[r²SCAN] CuAg4Ga7 (P-3m1): 400–700 nm absorption cross section per volume of a sphere in water in the small-particle limit = 6.6 μm²/μm³, 700–1350 nm absorption cross section per volume of a sphere in water in the small-particle limit = 1.9 μm²/μm³
[r²SCAN] LiC6 (P6/mmm): 400–700 nm absorption cross section per volume of a sphere in water in the small-particle limit = 45 μm²/μm³, 700–1350 nm absorption cross section per volume of a sphere in water in the small-particle limit = 11 μm²/μm³
[r²SCAN] monoclinic Zr4Rh3Ge (Pm): 400–700 nm absorption cross section per volume of a sphere in water in the small-particle limit = 12 μm²/μm³, 700–1350 nm absorption cross section per volume of a sphere in water in the small-particle limit = 3.9 μm²/μm³
[r²SCAN] CaNi4GeP2 (P4/mmm): 400–700 nm absorption cross section per volume of a sphere in water in the small-particle limit = 22 μm²/μm³, 700–1350 nm absorption cross section per volume of a sphere in water in the small-particle limit = 7.3 μm²/μm³
[r²SCAN] CeAu2Cd (Fm-3m): 400–700 nm absorption cross section per volume of a sphere in water in the small-particle limit = 26 μm²/μm³, 700–1350 nm absorption cross section per volume of a sphere in water in the small-particle limit = 5.3 μm²/μm³
[r²SCAN] Y2TaPt9 (P4/mmm): 400–700 nm absorption cross section per volume of a sphere in water in the small-particle limit = 7.5 μm²/μm³, 700–1350 nm absorption cross section per volume of a sphere in water in the small-particle limit = 2.4 μm²/μm³
[r²SCAN] trigonal CaIn6Sn2 (P-3m1): 400–700 nm absorption cross section per volume of a sphere in water in the small-particle limit = 6.5 μm²/μm³, 700–1350 nm absorption cross section per volume of a sphere in water in the small-particle limit = 1.6 μm²/μm³